V5Ru intermetallic (space group Cmmm)
functional: r²SCAN
unit cell volume (Z = 2): 157.7 Å³